Compound	Symmetry	Theory	Net magnetic moment [μB per formula unit]
NbScGe	I4/mmm, #139	r2SCAN meta-GGA	0.00